| Formula | Space group | Method | Remark | Result |
|---|---|---|---|---|
| tetragonal AlGe$_{3}$Ru$_{4}$ | No. 123 | r²SCAN | - | net moment per formula unit 0.00 μB |
| rhombohedral Cs$_{2}$CuF$_{12}$Mn$_{3}$ | No. 166 | r²SCAN | another spin order may be lower | total magnetic moment 13.27 μB per formula unit |
| CsLiBrCl | P4/nmm | r2SCAN+rVV10 | - | net moment 0.00 μB/formula unit |
| orthorhombic NSc$_{2}$Zn | No. 63 | r²SCAN | - | magnetic moment 0.00 μB per formula unit |
| monoclinic CaCo$_{2}$NiO$_{6}$ | No. 12 | r2SCAN+rVV10 | - | magnetic moment 0.00 μB per formula unit |
| GeNb2Te4 | P21/c | r2SCAN+rVV10 | - | net magnetic moment 0.00 μB/formula unit |
| cubic Ge$_{3}$Y | No. 221 | r²SCAN | - | net magnetic moment 0.00 μB per formula unit |
| trigonal As$_{2}$NiO$_{6}$ | No. 162 | r²SCAN | - | net magnetic moment 0.00 μB/formula unit |
| rhombohedral BiPo$_{3}$Tm | No. 160 | optB86b-vdW | 4f moments left out | total magnetic moment per formula unit 0.00 μB |
| monoclinic N$_{2}$Re | No. 14 | r²SCAN | - | M$_{tot}$ 0.00 μB per formula unit |
| rhombohedral CCrNV | No. 160 | AM05 | another spin order may be lower | total spin moment 1.61 μB/formula unit |
| SiF4 | I-43m | HSE06+D3 | - | M$_{tot}$ 0.00 μB per formula unit |
| rhombohedral CoO$_{6}$Sr$_{3}$V | No. 167 | PBE+U | another spin order may be lower | total magnetic moment 2.00 μB per formula unit |
| tetragonal BFeLa | No. 129 | r2SCAN+rVV10 | - | magnetic moment 0.00 μB per formula unit |
| hexagonal NaS$_{2}$Ta | No. 187 | r²SCAN | - | M$_{tot}$ 0.00 μB per formula unit |
| monoclinic AgO$_{6}$VW | No. 9 | r²SCAN | - | total magnetic moment per formula unit 0.00 μB |